DFT results

r2SCAN+rVV10 run on Sb2Te3 (0001) [R-3m] grown on GeTe (11-20) [R3m] finished: work of separation per unit area = 0.31 J/m^2, d_min (film–substrate) = 3.36 Å, interface dipole = -0.07 eV
r2SCAN+rVV10 run on Na (110) [Im-3m] grown on VB2 (10-12) [P6/mmm], fit 2 finished: work of separation per unit area = 1.54 J/m^2, d_min (film–substrate) = 2.47 Å, contact potential difference = -2.20 eV
r2SCAN+rVV10 run on Ir (111) bonded to La2O3 (0001) (remark: this method failed a lab check: a work of adhesion's change between two substrates) finished: interface separation energy = 1.24 J/m^2, W_adh (upper limit 2 × metal surface energy) = 1.24 J/m^2, Young contact angle θ_Y = 125 deg
r2SCAN+rVV10 run on ZrTe (10-10) [P-6m2] grown on Cu3Au (110) [Pm-3m], fit 4 finished: work of separation per unit area = 1.26 J/m^2, d_min (film–substrate) = 2.68 Å, contact potential difference = -0.142 eV
r2SCAN+rVV10 run on Ho (10-10) [P63/mmc] grown on Pb2ZrTiO6 (110) [I4mm] [perovskite (100)] (remark: this method failed a lab check: work of separation) finished: work of separation per unit area = 3.13 J/m^2
r2SCAN+rVV10 run on Fm-3m Rh(110) on Pa-3 RuTe2(110) (remark: this method failed a lab check: work of separation) finished: work of separation per unit area = 2.75 J/m^2
r2SCAN+rVV10 run on Ag (001) bonded to W2C (111) finished: interface separation energy = 2.35 J/m^2, W_adh (upper limit 2 × metal surface energy) = 2.35 J/m^2, Young contact angle θ_Y = 35.8 deg, interfacial distance = 1.82 Å
r2SCAN+rVV10 run on W (110) [Im-3m] grown on TaC (100) [Fm-3m], fit 2 finished: work of separation per unit area = 3.85 J/m^2, d_min (film–substrate) = 2.17 Å, contact potential difference = 1.41 eV
r2SCAN+rVV10 run on RbF (100) [Fm-3m] grown on AlGaAs2 (001) [P-4m2] [zincblende (100)] finished: work of separation per unit area = 0.549 J/m^2, d_min (film–substrate) = 2.03 Å, interface dipole = -2.78 eV
r2SCAN+rVV10 run on CuScO2 (10-10) [P63/mmc] grown on CaO2 (001) [I4/mmm] finished: work of separation per unit area = 0.798 J/m^2, d_min (film–substrate) = 2.19 Å, interface dipole = 1.02 eV
r2SCAN+rVV10 run on CoAl (110) bonded to ZnO (10−10) (remark: this method failed its lab check) finished: interface separation energy = 1.79 J/m^2, W_adh (upper limit 2 × metal surface energy) = 1.79 J/m^2, Young contact angle θ_Y = 109 deg
r2SCAN+rVV10 run on ScAlN2 (110) [Pmc21] [wurtzite (10-10)] grown on BeTe (110) [F-43m] finished: work of separation per unit area = 1.25 J/m^2, d_min (film–substrate) = 1.59 Å, interface dipole = -2.55 eV
r2SCAN+rVV10 run on Ta4AlC3 (0001) [P63/mmc] grown on Mo5Si3 (101) [I4/mcm] finished: work of separation per unit area = 4.60 J/m^2, d_min (film–substrate) = 2.49 Å, contact potential difference = 0.384 eV
r2SCAN+rVV10 run on PrMg2 (110) [Fd-3m] grown on NiGe (101) [Pnma] finished: work of separation per unit area = 2.54 J/m^2, d_min (film–substrate) = 2.53 Å, contact potential difference = -1.41 eV
r2SCAN+rVV10 run on KBr (100) [Fm-3m] grown on PbTe (100) [Fm-3m] finished: work of separation per unit area = 0.396 J/m^2, d_min (film–substrate) = 3.44 Å, interface dipole = -0.887 eV
r2SCAN+rVV10 run on SiSe2 (110) [Ibam] grown on NdOCl (001) [P4/nmm] finished: work of separation per unit area = 0.25 J/m^2, d_min (film–substrate) = 3.53 Å, interface dipole = -0.85 eV